Calculated properties

* MoTaTi2 [Immm]: DFT (r2SCAN) avg. Bader charge (Ti) 0.88 e, avg. Bader charge (Ta) -0.36 e, avg. Bader charge (Mo) -1.39 e
* Ni4La2As3P [P-4m2]: DFT (r2SCAN) avg. Bader charge (La) 1.57 e, avg. Bader charge (Ni) -0.11 e, avg. Bader charge (As) -0.68 e, avg. Bader charge (P) -0.66 e
* InFe2Zr6 [Immm]: DFT (r2SCAN) avg. Bader charge (Zr) 0.88 e, avg. Bader charge (Fe) -1.88 e, avg. Bader charge (In) -1.53 e
* Mg8La5Si8 [C2/m]: DFT (r2SCAN) avg. Bader charge (La) 1.43 e, avg. Bader charge (Mg) 1.51 e, avg. Bader charge (Si) -2.40 e
* RbUPuO6 [C2/m]: r²SCAN+U avg. Bader charge (Rb) 0.93 e, avg. Bader charge (U) 3.05 e, avg. Bader charge (Pu) 2.67 e, avg. Bader charge (O) -1.11 e
* Ga9Au5Cs [P63/mmc]: DFT (r2SCAN) avg. Bader charge (Cs) 0.76 e, avg. Bader charge (Au) -0.97 e, avg. Bader charge (Ga) 0.46 e
* Y3Ge5 [Fdd2]: DFT (r2SCAN) avg. Bader charge (Y) 1.63 e, avg. Bader charge (Ge) -0.98 e
* BiSnAu4La2 [P-3m1]: DFT (r2SCAN) avg. Bader charge (La) 1.68 e, avg. Bader charge (Au) -0.85 e, avg. Bader charge (Sn) 0.11 e, avg. Bader charge (Bi) -0.06 e